At the r2SCAN+rVV10 level, HfTa₂Te₆ in C2/m shows a formation energy from the elements of -0.57 eV per atom.